First-principles data

formula & space group & system & functional & remark & result \\
\hline
Fe$_2$(SO$_4$)$_3$ (0001) surface & R-3 & top layer Fe, then 3 O & r²SCAN+U & - & moment within spheres of topmost atoms (Fe) 3.66 μB \\
ErTiSi (101) surface & P4/nmm & top layer a half-occupied layer of Si, then Ti & r2SCAN meta-GGA & 4f moments left out & moment within spheres of topmost atoms (Ti) 0.60 μB \\
VS & Cmcm & (100) surface, ending in S over V & r2SCAN meta-GGA & - & moment within spheres of topmost atoms (V) 2.03 μB \\
DyCoC & P42/mmc & (101) surface, ending in half a plane of Co over Dy & r2SCAN meta-GGA & 4f moments left out & moment within spheres of topmost atoms (Co) 1.62 μB \\
hexagonal Laves phase TiFe$_2$ (10-11) surface & - & top layer a half-occupied layer of Fe, then TiFe & r2SCAN meta-GGA & - & moment within spheres of topmost atoms (Fe) 2.91 μB; moment within spheres of topmost atoms (Ti) 1.45 μB \\
LiYbCu$_2$P$_2$ (10-10) surface & P-3m1 & top layer a half-occupied layer of LiYb, then CuP & r2SCAN meta-GGA & - & moment within spheres of topmost atoms (Yb) 0.25 μB \\
ZnScCrS$_4$ (110) surface & Imma & top layer a half-occupied layer of Zn, then S & r2SCAN meta-GGA & - & moment within spheres of topmost atoms (Cr) 2.67 μB \\
orthorhombic perovskite TmFeO$_3$ (100) surface & - & top layer 2 O, then Tm & r²SCAN+U & 4f moments left out & moment within spheres of topmost atoms (Fe) 3.77 μB \\
D019 MoCo$_3$ (10-10) surface & P6$_3$/mmc & top layer 2 Co, then MoCo & r2SCAN meta-GGA & - & moment within spheres of topmost atoms (Co) 1.74 μB \\
Ag2F5 & P-1 & (10-2) surface, ending in F over F and F & r2SCAN meta-GGA & - & moment within spheres of topmost atoms (Ag) 0.01 μB \\
BaCaCrF$_7$ (111) surface & P2/c & top layer 4 F, then 3 F & r²SCAN+U & - & moment within spheres of topmost atoms (Cr) 2.33 μB \\
FeGe$_2$ (20-1) surface & C2/m & top layer Ge, then Ge and Fe & r2SCAN meta-GGA & - & moment within spheres of topmost atoms (Fe) 2.46 μB \\